Within DFT-PBEsol, triclinic Ga3AlBa6Ge2Si2 [P1] is found to have a DOS near E_F (about ±0.4 eV) of 0.498 states/eV per atom and a mixing energy relative to Ba3Al2GeSi and Ba3Ga2GeSi in the C2/c structure of -0.478 meV atom⁻¹.
SrCaCoMoO6 [I-4] was studied in r2SCAN+rVV10, where its DOS near E_F (about ±0.4 eV) equals 0.181 states/eV per atom, its near-E_F spin polarization equals -97.19 % and its maximum atom-resolved spin moment equals 2.672 μB.
The point defect S_{C} in Ti3C2Si MAX phase (sublattice concentration 1/16) was studied in DFT (r2SCAN), where its DOS near E_F (about ±0.4 eV) equals 0.329 states/eV per atom.
Within hybrid DFT (HSE06), Sr2Au3Zn4Sn [P-4m2] is found to have a DOS near E_F (about ±0.4 eV) of 0.373 states/eV per atom.
orthorhombic Ag4V [Fmmm] was studied in BEEF-vdW (remark: doubtful: a missing or small moment may come from starting with too little spin, or none), where its DOS near E_F (about ±0.4 eV) equals 0.812 states/eV per atom.
Within hybrid DFT (HSE06), the point defect Si_{As} (3-fold site) in monoclinic PtBa2As2 [C2/m] (sublattice concentration 1/12) is found to have a DOS near E_F (about ±0.4 eV) of 0.257 states/eV per atom.
The neutral point defect V_{Al} (4-fold site) in hexagonal Al3Ni2Sc [P6_3/mmc] (48-atom host supercell) was studied in DFT (LDA), where its DOS near E_F (about ±0.4 eV) equals 0.434 states/eV per atom.
The neutral point defect V_{Te} in orthorhombic BiBa4TeO [Cmcm] (28-atom host supercell) was studied in SOGGA11, where its DOS near E_F (about ±0.4 eV) equals 0.727 states/eV per atom.